Crystal & Space group & Case & Theory & Remark & Result \\
\hline
ordered TiI2.5Br0.5 & Amm2, #38 & - & r²SCAN+U+rVV10 & - & Curie Weiss temperature -234 K \\
CuInZrSe3 & Cmcm & Mg on Cu's site & HSE06 hybrid DFT & - & transition level above valence band (+1/0) 0.79 eV; transition level below conduction band (+1/0) 0.00 eV \\
Zr6WRh5 intermetallic & Immm, #71 & - & r2SCAN meta-GGA & - & states at the Fermi level 0.72 per eV per atom \\
BaCu4TiO(PO4)4 & P4212 & - & r2SCAN meta-GGA & - & rms displacement at 298 K (Ba, c) 0.085 Å; rms displacement at 298 K (Ba, perpendicular to c) 0.104 Å; rms displacement at 298 K (Cu, c) 0.093 Å; rms displacement at 298 K (Cu, perpendicular to c) 0.085 Å; rms displacement at 298 K (Ti, c) 0.065 Å; rms displacement at 298 K (Ti, perpendicular to c) 0.072 Å \\
Sc2W3O12 & Pbcn & - & r2SCAN meta-GGA & - & hole mass (along b) 5.5 m_e; hole mass (along c) 5.8 m_e; hole mass (along a) 11 m_e \\
KCd2Sb2 (potassium cadmium antimonide) & I4/mmm, #139 & - & r²SCAN+rVV10 & - & volume 29.9 Å³ per atom \\
RbLaIn2Br6 (rubidium lanthanum indium bromide) & R3, #146 & - & HSE06 hybrid DFT & - & calculated least direct gap 4.11 eV; calculated band gap with spin-orbit coupling 3.80 eV \\
Al5InAs3Sb3 & P3m1, #156 & under biaxial strain of -1.5% in the (11-20) plane & HSE06 hybrid DFT & - & strain normal to the (11-20) plane 0.976 % \\
Gd3N2S & P-3m1, #164 & - & r2SCAN meta-GGA & - & daylight through a 10 nm film 80 %; width of hyperbolic range 0.32 eV; mean interband ε2 from 800 to 2500 nm 8.2 \\
AuSb2H4F16 & P-1, #2 & 121Sb Mössbauer spectrum & r²SCAN+rVV10 & - & isomer shift against InSb (Sb) 9.81 mm/s; quadrupole coupling (Sb) 2.91 mm/s; field gradient Vzz (Sb) -6.64 ×10²¹ V/m²; field gradient's asymmetry (Sb) 0.71 \\
RbCrF6 (rubidium chromium fluoride) & R-3, #148 & - & r²SCAN+U & - & energy above hull 0.0 meV/atom; density 3.49 g/cm³ \\
(110)-oriented MgLiSbO4 surface & P4122, #91 & - & r²SCAN+rVV10 & - & surface energy 1.29 J/m² \\
ErFe2Si2 & I4/mmm & -2% biaxial strain in the (001) plane & MS-B86bl & doubtful & density of states within about 0.2 eV of the Fermi level 1.494 states/eV per atom \\
SnSe(010) [Cmcm]/Zn2SnO4(001) [spinel (100)] & - & - & r²SCAN+rVV10 with HSE06 band edges & - & valence offset (film less substrate) 2.62 eV; conduction offset (film less substrate) 0.30 eV \\
NaAgSn2Br6 & R3 & - & r²SCAN+rVV10 & - & calculated least direct gap 2.74 eV; calculated band gap with spin-orbit coupling 2.46 eV \\
C13H14CdCl2N2 & P2/c, #13 & - & r²SCAN+rVV10 & - & volume 10.0 Å³ per atom \\